Simulation summary

According to PBEsol, tetragonal CuRu₄ (I4/m) (applied [100]–[001] shear of +5.4%) has a mean density of states in a window of roughly ±0.2 eV centred on EF of 1.209 states/eV per atom, an elastic strain energy of 21.33 meV per atom and a stress in shear of 9.589 GPa.
At the r²SCAN level, orthorhombic Pr₄O₃Br₄ (Pmm2) (remark: 4f levels left out) shows a calculated electronic band gap of 0.96 eV.
According to r²SCAN, a trigonal GaCo₃Ti₂(11-20) slab (P-3m1) (terminated by GaCo3Ti2 over GaCo3Ti2) has a site-projected magnetic moment of the outermost Co atoms of 1.20 μB and a site-projected magnetic moment of the outermost Ti atoms of 0.57 μB.
At the r²SCAN level, monoclinic ordered CdSe₀.₇₅Te₀.₂₅ (Cm) (under biaxial strain of +1.2% in the (100) plane) shows an average electron effective mass of 0.09 m0.
According to rev-vdW-DF2, orthorhombic NiCoB₂ (Pmc2₁) has a mean density of states in a window of roughly ±0.4 eV centred on EF of 0.496 states/eV per atom.
According to r²SCAN, KPrO2 (R-3m) (at 600 K) has a frequency below which phonons contribute 50% of κL of 76 1/cm and a frequency below which phonons contribute 90% of κL of 176 1/cm.
At the r²SCAN level, B1 MgTe (uniaxial [001] strain of +1%) shows a strong-absorption edge at α = 10 × 10⁴ cm⁻¹ of 2.978 eV, a reflectance R at λ = 589 nm of 26.18 %, a refractive index at 589 nm of 3.095, an extinction coefficient at 589 nm of 0.000, a refractive index at 193 nm of 1.687 and an extinction coefficient at 193 nm of 2.771.
According to r2SCAN+U, CuCoCrO4 (P4122) has a bulk elastic modulus of 195 GPa.